First-principles data

hybrid DFT (HSE06) gives the silicon self-interstitial (Si_i) in HP-clinoenstatite MgO3Si a trap level Et − Ev (4+/3+) of 2.40 eV, a trap depth Ec − Et (4+/3+) of 4.24 eV, a trap level Et − Ev (3+/2+) of 3.33 eV, a trap depth Ec − Et (3+/2+) of 3.31 eV, a trap level Et − Ev (2+/0) of 4.31 eV and a trap depth Ec − Et (2+/0) of 2.33 eV.

DFT (r2SCAN) predicts that BaGaIn2Pd2 in P4/mmm has an average QTAIM atomic volume of Ba of 29.1 Å3, an average QTAIM atomic volume of Pd of 22.9 Å3, an average QTAIM atomic volume of In of 27.8 Å3 and an average QTAIM atomic volume of Ga of 15.6 Å3.

r2SCAN with HSE06 band edges predicts that the oxygen vacancy (VO) in orthorhombic Lu2Mo3O12 (site 8d at 0.24 0.32 0.48) has a ZPL for capture of a valence-band hole (initial charge state +1) of 3.47 eV, a reorganization energy for hole capture by the q = +1 defect of 0.92 eV, an average phonon energy for hole capture in charge state +1 of 76 meV, a classical hole capture barrier (q = +1) of 1.77 eV, a luminescence peak if a centre of charge +1 captures a hole radiatively of 2.55 eV and a full width at half maximum of the emission band at 300 K for hole capture at charge +1 of 0.65 eV.

r2SCAN with HSE06 band edges gives a chlorine-on-oxygen substitution (ClO) in double perovskite Ca3O6W (site 4e at 0.26 0.73 0.43) (remark: further charges may be stable) a full width at half maximum of the emission band at 300 K for hole capture at charge 0 of 0.69 eV.